First-principles data

Crystal, Symmetry, Theory, R at λ = 450 nm [%], R at λ = 550 nm [%], R at λ = 633 nm [%], R at λ = 650 nm [%]
Ni5BaSi2, "Immm, No. 71", r2SCAN, 50, 55, 59, 60
Ga4Pd3Y2, "Cmce, No. 64", r2SCAN, 46, 55, 64, 65
BaMgAl3, I-4m2, r2SCAN, 60, 56, 55, 55
Al4Pt3Sr2Si, "P-4m2, No. 115", r2SCAN, 59, 69, 67, 66
Rh3AgZn4, P4/mmm, r2SCAN, 51, 56, 58, 59
InZnTi2, "P4/mmm, No. 123", r2SCAN, 49, 50, 50, 51
BaAuSb, P63/mmc, r²SCAN+rVV10, 40, 50, 51, 50
Al4PdRhSr2, "Amm2, No. 38", r2SCAN, 37, 47, 60, 61
RhNb6C4, "Cmcm, No. 63", r2SCAN, 47, 53, 56, 57
Ag5Ba, "F-43m, No. 216", r2SCAN, 53, 59, 62, 63
RuCo2Cr, "P4/mmm, No. 123", r2SCAN, 65, 67, 65, 64
Ni5Co, "P-6m2, No. 187", r2SCAN, 67, 70, 69, 70
PdIrZr6, "I4/mmm, No. 139", r2SCAN, 54, 61, 65, 65
Ir2TiZrCa, "I-4m2, No. 119", r2SCAN, 43, 43, 43, 44
NiFe3Ti4, "Pmmm, No. 47", r2SCAN, 50, 50, 53, 54
InRh2Sc2, "Immm, No. 71", r2SCAN, 48, 50, 44, 43